Compound  Space group  Functional  Remark  Result
Zn2TiO4  Imma  BLYP  -  unit-cell volume (Z = 4) 325.2 Å³
NaScCrCl6  C2/c  r2SCAN+U+rVV10  -  unit-cell volume 856.4 Å³; number of atoms in the cell 36
ordered Sn0.5Ge0.5  F-43m  PET-OMAD-S (machine-learned potential)  -  unit-cell volume 228.1 Å³; number of atoms in the cell 8
Co2Cr2V3Nb  I4mm  r²SCAN  doubtful  unit-cell volume 206.0 Å³; number of atoms in the cell 16
AlTi2  P-62m  BLYP  -  unit-cell volume (6 atoms) 104.5 Å³; volume per atom 17.42 Å³
Mg2CdZn2Se5  Cmc21  r2SCAN+rVV10  -  unit-cell volume 998.4 Å³; number of atoms in the cell 40; volume per atom 24.96 Å³
Cu3Co2Pt  P-6m2  HSE  -  unit-cell volume (Z = 1) 76.05 Å³
ScLa6Se8  Fm-3m  r2SCAN+rVV10  -  unit-cell volume 1747 Å³; number of atoms in the cell 60
TaCo2Te6  C2/m  r2SCAN+rVV10  -  unit-cell volume 454.0 Å³; number of atoms in the cell 18; volume per atom 25.22 Å³
GaAuMg  F-43m  BEEF-vdW  -  unit-cell volume 254.7 Å³; number of atoms in the cell 12
TaTiGe  I4/mmm  GGA-PBEsol  -  unit-cell volume (Z = 4) 200.4 Å³
SmTlPb2  Cmcm  r²SCAN  -  unit-cell volume (Z = 4) 477.1 Å³
Rb4NaNBr2  R-3m  GGA-PBEsol  -  unit-cell volume (hexagonal axes, Z = 3) 809.2 Å³; volume per atom 33.72 Å³
W5Ta3  Im-3m  PET-MAD-S 1.6 (machine-learned potential)  -  unit-cell volume 265.9 Å³; number of atoms in the cell 16
NiPt2Ti3Si3  P3m1  r²SCAN  -  unit-cell volume (Z = 1) 144.0 Å³
PtSbSe  Pmn21  PET-MAD-S 1.6 (machine-learned potential)  -  unit-cell volume (Z = 2) 136.5 Å³
LiGeSbTe3  P3m1  r²SCAN  -  unit-cell volume 169.7 Å³; number of formula units Z 1
Be4Se3O  P-43m  GFN1-xTB (tight binding)  -  unit-cell volume (8 atoms) 118.0 Å³
Ag3TeBr  Cc  GGA-PBE  -  unit-cell volume (Z = 4) 534.0 Å³
W2Zr  Fd-3m  GGA-PBE  -  unit-cell volume 448.8 Å³; number of atoms in the cell 24
AlTa2TiC2  P3m1  GGA-PBEsol  -  unit-cell volume 154.1 Å³; number of formula units Z 2
Nb2VO3  P4/mmm  r²SCAN  -  unit-cell volume 71.22 Å³; number of atoms in the cell 6
2H-tungsten diselenide  -  r2SCAN+D3(BJ)  -  unit-cell volume (6 atoms) 123.1 Å³; volume per atom 20.52 Å³
B2 rhodium aluminide  Pm-3m  RPBE  -  unit-cell volume 27.53 Å³; number of formula units Z 1